Calculated properties

formula & space group & case & method & remark & result \\
\hline
CdZn$_3$Te$_4$ & P$\bar{4}$3m & negative charge carriers (e⁻) & HSE06 + SOC & - & Seebeck coefficient at 900 K (doping 1e+18 per cm³) -373 μV/K; Seebeck coefficient at 900 K (doping 1e+19 per cm³) -191 μV/K; Seebeck coefficient at 900 K (doping 1e+20 per cm³) -100 μV/K \\
YAl3N4 & Cm & Al on Y's site & DD-RSH-CAM & - & zero phonon line (electron capture at charge +1) 3.50 eV; relaxation energy (electron capture at charge +1) 0.97 eV; mean phonon energy (electron capture at charge +1) 70 meV; lower bound on the Huang Rhys factor (electron capture at charge +1) 13.8; classical barrier to nonradiative capture (electron capture at charge +1) 1.66 eV; emission peak if radiative (electron capture at charge +1) 2.54 eV \\
(001) Ba$_3$GeO$_5$ surface & P4/ncc & terminated by half a plane of Ba over O & DFT-r2SCAN & - & tensile surface stress averaged over directions 0.1 N/m \\
C$_{14}$H$_{10}$F$_2$N$_2$O$_2$ & P2$_1$/c & - & r²SCAN+rVV10 & - & calculated least direct gap 2.92 eV \\
PbCrO(BO3) & Pnma & at 300 K & r²SCAN+U & - & frequency below which heat is carried (50%) 42 cm-1; frequency below which heat is carried (90%) 192 cm-1 \\
FeNi9Ga2 & P4/mmm & - & DFT-r2SCAN & - & states at the Fermi level per eV per atom of its element (Fe 3d) 0.19; states at the Fermi level per eV per atom of its element (Ni 3d) 0.48; states at the Fermi level per eV per atom of its element (Ga 4s) 0.068; states at the Fermi level per eV per atom of its element (Ga 4p) 0.14 \\
C49-TiSi$_2$ & - & +1% equibiaxial strain in (100) & DFT-PBEsol & without LO-TO splitting & top optical phonon 458 cm⁻¹ \\
(101) Ta$_3$W$_4$B$_2$ surface & Cmmm & - & DFT-r2SCAN & - & surface energy 3.4 J/m² \\
BaSr$_2$Fe$_2$N$_4$ & Immm & - & DFT-r2SCAN & elastically unstable & elastic constant (C44) -22.9 GPa; elastic constant (C55) 21.6 GPa; elastic constant (C66) 27.1 GPa \\
PdPt$_2$Ag & R$\bar{3}$m & - & DFT-r2SCAN & - & site moments (Pd) 0.41 μB; site moments (Pt) 0.13 μB \\
Na$_2$AcYSe$_4$ & P2/m & neutral antisite Ac on the Y sublattice, simulation box of 32 atoms & AK13 & - & calculated widest gap near the Fermi level 3.239 eV; calculated gap between filled and empty levels 3.239 eV \\
BaSi & Cmcm & - & DFT-r2SCAN & - & highest phonon energy 41 meV \\
TiO$_2$-La$_2$O$_3$ glass (molar ratio 85.7:14.3) & - & - & r²SCAN+rVV10 & a learned potential made the glass; this method failed its lab check; its conductivities tend to be low & Allen-Feldman thermal conductivity (600 K) 1.13 W/(m K) \\
amorphous Ti79Ta21 oxide & - & - & r²SCAN+rVV10 & a learned potential made the glass & harmonic heat capacity (100 K) 0.190 J/(g K); harmonic heat capacity (150 K) 0.304 J/(g K); harmonic heat capacity (200 K) 0.396 J/(g K); harmonic heat capacity (250 K) 0.465 J/(g K); harmonic heat capacity (300 K) 0.517 J/(g K); harmonic heat capacity (400 K) 0.584 J/(g K) \\
ZnAl2Se3S & P1 & electrons & r²SCAN + SOC & - & highest power factor over relaxation time (with a coefficient of at least 100 microvolt per K, 300 K) 2.1 ×10¹⁰ W/(m K² s); highest power factor over relaxation time (with a coefficient of at least 100 microvolt per K, 600 K) 24 ×10¹⁰ W/(m K² s) \\
ScLiIn$_2$ & P4/mmm & - & DFT-PBEsol & - & calculated band gap 0.0 eV \\